Computed values

Pb₂ZrHfO₆ [No. 99] was studied in MACE-MPA-0 (machine-learned potential), where its cell volume equals 148.8 Å³, its number of atoms in the cell equals 10 and its volume per atom equals 14.88 Å³. Within LAK, KAg4In6 [P-6m2] is found to have a unit-cell volume (Z = 1) of 292.1 Å³ and a volume per atom of 26.55 Å³. Within TM, Ag₁₂Bi₃Sn [No. 123] is found to have a cell volume (16 atoms) of 308.6 Å³. Within r2SCAN+rVV10, C₉H₁₃ClCuN₂O₃ [No. 4] is found to have a unit-cell volume (58 atoms) of 538.2 Å³. RbCuMnTe₂ [No. 119] was studied in PBEsol, where its volume of the conventional unit cell (Z = 2) equals 275.4 Å³ and its volume per atom equals 27.54 Å³. Sr2SiSe4 [Pnma] was studied in r2SCAN+rVV10, where its volume of the conventional unit cell equals 877.5 Å³ and its number of formula units Z equals 4. Nb₂RuAl₃ [No. 166] was studied in PBEsol, where its unit-cell volume (hexagonal axes) equals 275.5 Å³ and its number of atoms in the cell equals 18. KNi₃BiS₂ [No. 166] was studied in r2SCAN, where its cell volume V (hexagonal axes, Z = 3) equals 407.4 Å³. Within r2SCAN, ScZrW2MoC5 [Pmn21] is found to have a cell volume (Z = 2) of 221.2 Å³. CrRu₃ [No. 44] was studied in PBEsol, where its volume of the unit cell (8 atoms) equals 103.0 Å³ and its volume per atom equals 12.87 Å³. Within LDA, Ni₂AgZn [No. 123] is found to have a unit-cell volume (Z = 1) of 48.21 Å³. Within r2SCAN, HfFeGe [No. 189] is found to have a unit cell volume of 139.9 Å³ and a number of formula units Z of 3.